Simulation summary

SevenNet-0 (machine-learned potential) predicts that Li3AgSn2O6 [P21] has a lowest optical phonon frequency at Γ (imaginary shown as negative) of 49.41 1/cm. GGA-PBEsol predicts that InAl3AsSb3 [R3m] (on the lattice of InAl3PSb3) has a lowest optical phonon frequency at Γ (imaginary shown as negative) of 35.30 1/cm. SevenNet-0 (machine-learned potential) predicts that AlAuCdS3 [Cm] has a lowest optical phonon frequency at Γ (imaginary shown as negative) of 13.30 1/cm. SevenNet-l3i5+D3(BJ) (machine-learned potential) gives In2Ga4PAs5 [Pmm2] a lowest optical phonon frequency at Γ (imaginary shown as negative) of 47.44 1/cm. r2SCAN meta-GGA gives LaNiSi [I41md] a lowest optical phonon frequency at Γ (imaginary shown as negative) of 65.68 1/cm. r2SCAN meta-GGA gives CuGe3La3 [Imm2] ((001)-plane biaxial strain: -3%, cell clamped out of plane) a lowest optical phonon frequency at Γ (imaginary shown as negative) of 55.26 1/cm. PET-OMat-S (machine-learned potential) predicts that AsNTi3 [P63/mmc] has a lowest optical phonon frequency at Γ (imaginary shown as negative) of 70.39 1/cm. GGA-PBEsol predicts that AlRu3Ti2 [P4/mmm] ((001) biaxial strain, ε = +3.6%) has a lowest optical phonon frequency at Γ (imaginary shown as negative) of 102.3 1/cm. r2SCAN meta-GGA predicts that Ti3MoSi2 [Fmm2] (+2% uniaxial strain along [010]) has a lowest optical phonon frequency at Γ (imaginary shown as negative) of 165.0 1/cm. HSE06 hybrid DFT predicts that NbRuSi [P-6m2] has a lowest optical phonon frequency at Γ (imaginary shown as negative) of 134.7 1/cm. GGA-PBEsol gives H6LiNa2Rh [P-3m1] ((0001)-plane biaxial strain: +1.6%, cell clamped out of plane) a lowest optical phonon frequency at Γ (imaginary shown as negative) of 128.4 1/cm. GGA-PBEsol gives Zr2V3Mn [R-3m] a lowest optical phonon frequency at Γ (imaginary shown as negative) of 160.2 1/cm. r2SCAN meta-GGA gives CaMn2Sb2 [P21/m] (lattice parameters set to CaMn2Bi2 values) (remark: doubtful) a lowest optical phonon frequency at Γ (imaginary shown as negative) of 54.14 1/cm. GGA-PBEsol gives Al2NiSr [R-3m] a lowest optical phonon frequency at Γ (imaginary shown as negative) of 92.99 1/cm. GGA-PBEsol predicts that Cu4Si [I4/m] (+2.25% uniaxial strain along [001], other dimensions held) has a lowest optical phonon frequency at Γ (imaginary shown as negative) of 126.8 1/cm. PET-MAD-S 1.6 (machine-learned potential) gives La2Y2PSbBi2 [P2/m] (-1.2% biaxial strain in the (100) plane) a lowest optical phonon frequency at Γ (imaginary shown as negative) of 53.56 1/cm. r2SCAN meta-GGA gives As2AuIn3Te2 [P-4m2] (under +6.75% shear between [110] and [001]) a lowest optical phonon frequency at Γ (imaginary shown as negative) of 16.22 1/cm. HSE06 hybrid DFT gives CGe2Si4Sn [Pm] ((001) biaxial strain, ε = +1%) a lowest optical phonon frequency at Γ (imaginary shown as negative) of 55.18 1/cm. GGA-PBEsol predicts that Al3Ga2NiSc3 [P-62m] has a lowest optical phonon frequency at Γ (imaginary shown as negative) of 150.5 1/cm, a ρab (phonon-limited, 300 K) of 29.64 μΩ·cm, a phonon-limited electrical resistivity ρc at room temperature of 28.90 μΩ·cm, a dimensionless electron–phonon coupling λel-ph of 0.179 and an electronic mean free path ℓ at room temperature of 9.763 nm. HSE06 hybrid DFT predicts that MoPt3 [I4/mmm] has a lowest optical phonon frequency at Γ (imaginary shown as negative) of 122.5 1/cm. GGA-PBEsol gives SrMg2P2O8 [R-3] (on the lattice of BaMg2P2O8) a lowest optical phonon frequency at Γ (imaginary shown as negative) of 10.27 1/cm, an average high-frequency dielectric constant of 2.835, a long-wavelength index of refraction (isotropic average) of 1.684 and an extraordinary minus ordinary refractive index of -0.001. rVV10 predicts that S3Sb4SeTe2 [R3m] (under +1.8% shear between [11-20] and [1-100]) has a lowest optical phonon frequency at Γ (imaginary shown as negative) of 12.58 1/cm. r2SCAN meta-GGA gives Ag2MgS4Si [I-42m] (external pressure of 2 GPa) a lowest optical phonon frequency at Γ (imaginary shown as negative) of 47.26 1/cm, an average high-frequency dielectric constant of 5.338, a long-wavelength index of refraction (isotropic average) of 2.310 and an extraordinary minus ordinary refractive index of 0.149. r2SCAN meta-GGA predicts that Al9Mo2Ti [Fmmm] has a lowest optical phonon frequency at Γ (imaginary shown as negative) of 98.68 1/cm.